Calculated properties

Y3Ir3Al in Cmcm, orthorhombic by r2SCAN meta-GGA -> cell volume (28 atoms) 577.6 Å³, volume per atom 20.63 Å³
WTc2Si in Fm-3m by rev-vdW-DF2 -> cell volume 225.3 Å³, number of formula units Z 4
AgSb3O6 in P2/m by MACE-MPA-0 (machine-learned potential) -> cell volume (10 atoms) 158.0 Å³, volume per atom 15.80 Å³
Be2Si2P3As in C2, monoclinic by r2SCAN meta-GGA -> cell volume 275.4 Å³, number of formula units Z 2, volume per atom 17.21 Å³
Ta2CoB2 in P4/mbm by r2SCAN meta-GGA -> cell volume (Z = 2) 111.7 Å³
SrMgLaIn in P4mm, tetragonal by LAK -> cell volume 138.4 Å³, number of formula units Z 1, volume per atom 34.60 Å³
Ti2BAs in Cmcm, orthorhombic by r2SCAN+SOC -> cell volume 229.2 Å³, number of formula units Z 4
Ca2WTeO8 in P2, monoclinic by r2SCAN meta-GGA -> cell volume 155.8 Å³, number of formula units Z 1
TaMo4 in R-3m, rhombohedral by DFT (PBEsol) -> cell volume (hexagonal axes) 235.9 Å³, number of formula units Z 3
CaGeO2S in P4mm by r2SCAN meta-GGA -> cell volume (5 atoms) 74.03 Å³, volume per atom 14.81 Å³
Ta2CrMn2Co in C2/m, monoclinic by HSE06 hybrid DFT -> cell volume (12 atoms) 153.7 Å³
Sn3Si5 in C2/c, monoclinic by PET-OMat-S (machine-learned potential) -> cell volume 821.3 Å³, number of formula units Z 4
L12 Pt3In in Pm-3m, cubic by DFT-LDA -> cell volume (4 atoms) 62.17 Å³, volume per atom 15.54 Å³
PdCu in C2/m, monoclinic by HSE06 hybrid DFT -> cell volume 108.3 Å³, number of atoms in the cell 8
Al4N3P in Pmm2 by HSEsol -> cell volume 97.49 Å³, number of atoms in the cell 8, volume per atom 12.19 Å³
ordered Al0.5Ga0.5Te in Cm, monoclinic by r2SCAN+D3(BJ) -> cell volume 744.2 Å³, number of atoms in the cell 24, volume per atom 31.01 Å³
CaPbO2S in P4mm by DFT (PBEsol) -> cell volume (Z = 1) 91.87 Å³
Sc2TaNbO8 in C222, orthorhombic by MACE-MPA-0 (machine-learned potential) -> cell volume 326.2 Å³, number of formula units Z 2
MoV2N in C2/m, monoclinic by r2SCAN+SOC -> cell volume 94.31 Å³, number of formula units Z 2, volume per atom 11.79 Å³
CaHgOCl2 in C2/m by r2SCAN+rVV10 -> cell volume (20 atoms) 435.6 Å³, volume per atom 21.78 Å³
Si3GeS4 in Cm, monoclinic by DFT-LDA -> cell volume 338.2 Å³, number of formula units Z 2
Ni2GeSi in Pmc21 by MACE-MPA-0 (machine-learned potential) -> cell volume 102.9 Å³, number of formula units Z 2, volume per atom 12.87 Å³
BGO (bismuth germanate) by HSE06 hybrid DFT -> cell volume (76 atoms) 1193 Å³
BaSrCa2P2O in I4mm, tetragonal by DFT-LDA -> cell volume 325.2 Å³, number of formula units Z 2, volume per atom 23.23 Å³